First-principles data

Sc₅NS₄ (I4/mmm, tetragonal)
functional: r2SCAN meta-GGA
absorption of a small sphere in water (400 to 700 nm): 39 μm²/μm³
absorption of a small sphere in water (700 to 1350 nm): 5.4 μm²/μm³

La4MgGa2 (R-3m)
functional: r2SCAN meta-GGA
absorption of a small sphere in water (400 to 700 nm): 14 μm²/μm³
absorption of a small sphere in water (700 to 1350 nm): 4.9 μm²/μm³

Zr₂CTe (R3m, rhombohedral)
functional: r2SCAN meta-GGA
absorption of a small sphere in water (400 to 700 nm): 13 μm²/μm³
absorption of a small sphere in water (700 to 1350 nm): 5.7 μm²/μm³

AlMnRu₂ (Fm-3m, cubic)
functional: r2SCAN meta-GGA
absorption of a small sphere in water (400 to 700 nm): 9.4 μm²/μm³
absorption of a small sphere in water (700 to 1350 nm): 3.3 μm²/μm³

Cu₂IrZr (I4/mmm, tetragonal)
functional: r2SCAN meta-GGA
absorption of a small sphere in water (400 to 700 nm): 6.5 μm²/μm³
absorption of a small sphere in water (700 to 1350 nm): 4.6 μm²/μm³

PdRu₂Y₃ (P4/mmm, tetragonal)
functional: r2SCAN meta-GGA
absorption of a small sphere in water (400 to 700 nm): 20 μm²/μm³
absorption of a small sphere in water (700 to 1350 nm): 5.8 μm²/μm³

Pd₄MgSc₂Y (R-3m, rhombohedral)
functional: r2SCAN meta-GGA
absorption of a small sphere in water (400 to 700 nm): 32 μm²/μm³
absorption of a small sphere in water (700 to 1350 nm): 5.3 μm²/μm³

Zn₄AuAg (C2/m, monoclinic)
functional: r2SCAN meta-GGA
absorption of a small sphere in water (400 to 700 nm): 11 μm²/μm³
absorption of a small sphere in water (700 to 1350 nm): 2.6 μm²/μm³

CuPd₆La₂ (C2/m, monoclinic)
functional: r2SCAN meta-GGA
absorption of a small sphere in water (400 to 700 nm): 14 μm²/μm³
absorption of a small sphere in water (700 to 1350 nm): 5.4 μm²/μm³

MnMoTa₂ (Fm-3m, cubic)
functional: r2SCAN meta-GGA
absorption of a small sphere in water (400 to 700 nm): 8.2 μm²/μm³
absorption of a small sphere in water (700 to 1350 nm): 5.1 μm²/μm³

Al₄Au₃CuLa₂ (P-4m2, tetragonal)
functional: r2SCAN meta-GGA
absorption of a small sphere in water (400 to 700 nm): 23 μm²/μm³
absorption of a small sphere in water (700 to 1350 nm): 6.2 μm²/μm³

Sn₂Zn₂Au₃ (C2/m, monoclinic)
functional: r2SCAN meta-GGA
absorption of a small sphere in water (400 to 700 nm): 13 μm²/μm³
absorption of a small sphere in water (700 to 1350 nm): 2.4 μm²/μm³